DFT results

r²SCAN run on Pt4Sn3Sr2Ti [P-4m2] finished: quadrupole coupling size (Ti) = 7.10 MHz, highest NQR line (Ti) = 1.52 MHz
r²SCAN run on InO4Ru [P21/c], for T = 300 K finished: cubic forces at classical thermal displacements percent of harmonic = 15, four phonon percent of heat carrying phonons scattering = 5, tunnelling percent of conductivity = 2